gallium nitride GaN, complex formed by an oxygen-for-nitrogen substitution and a nitrogen interstitial / HSE / binding energy (O_N⁺¹ + Nᵢ⁻¹ -> (O_N-Nᵢ)⁰, positive if bound) 1.39 eV
α-quartz SiO₂ in P3₂21, complex formed by a nitrogen-for-oxygen substitution and a copper interstitial / HSE (remark: the host may rearrange around N_O–Cu_i(-2); the host may rearrange around Cu_i(-1)) / binding energy (N_O⁻¹ + Cuᵢ⁻¹ -> (N_O-Cuᵢ)⁻², positive if bound) 0.40 eV
monoclinic ZrO2 in P21/c, Y on Zr's site next to interstitial F / r²SCAN (remark: Y_Zr–F_i can rearrange into a lower defect; F_i can rearrange into a lower defect) / binding energy (Y_Zr⁻¹ + Fᵢ⁻¹ -> (Y_Zr-Fᵢ)⁻², positive if bound) 0.22 eV
gallium arsenide GaAs, complex formed by a magnesium-for-gallium substitution and a selenium-for-arsenic substitution / HSE / binding energy (Mg_Ga⁻¹ + Se_As⁺¹ -> (Mg_Ga-Se_As)⁰, positive if bound) 0.68 eV
theta-Al₂O₃ in C2/m, complex formed by an aluminum vacancy and a hydrogen interstitial / PBE0 (remark: v_Al–H_i(-4) may not be converged; v_Al(-3) may not be converged) / binding energy (V_Al⁻³ + Hᵢ⁻¹ -> (V_Al-Hᵢ)⁻⁴, positive if bound) -0.77 eV
zinc oxide ZnO, complex formed by a sodium-for-zinc substitution and a sulfur-for-oxygen substitution / PBE0 (remark: a level of Na_Zn may be missing; the host may rearrange around S_O(+2)) / binding energy (Na_Zn⁻¹ + S_O⁺² -> (Na_Zn-S_O)⁺¹, positive if bound) 1.53 eV
baddeleyite-type HfO₂, complex formed by a carbon-for-oxygen substitution and a tungsten-for-hafnium substitution / r²SCAN (remark: the host may rearrange around C_O–W_Hf(+8); C_O–W_Hf(+8) may not be converged; C_O–W_Hf can rearrange into a lower defect; the host may rearrange around C_O(+6); C_O(+6) may not be converged) / binding energy (C_O⁺⁶ + W_Hf⁺² -> (C_O-W_Hf)⁺⁸, positive if bound) -2.52 eV
hafnium zirconium oxide HfZrO₄ in Pc, complex formed by a scandium-for-hafnium substitution and a tantalum-for-hafnium substitution, alloy with ordered site occupancy / r²SCAN (remark: some electrons of Sc_Hf–Ta_Hf(-4) may be the host's own; some electrons of Ta_Hf(-3) may be the host's own) / binding energy (Sc_Hf⁻¹ + Ta_Hf⁻³ -> (Sc_Hf-Ta_Hf)⁻⁴, positive if bound) -0.24 eV
zircon-type HfSiO₄, complex formed by a fluorine-for-oxygen substitution and a titanium-for-hafnium substitution / r²SCAN / binding energy (F_O⁺¹ + Ti_Hf⁰ -> (F_O-Ti_Hf)⁺¹, positive if bound) 0.26 eV / binding energy (F_O⁺¹ + Ti_Hf⁻¹ -> (F_O-Ti_Hf)⁰, positive if bound) 0.82 eV / binding energy (F_O⁰ + Ti_Hf⁻¹ -> (F_O-Ti_Hf)⁻¹, positive if bound) 1.09 eV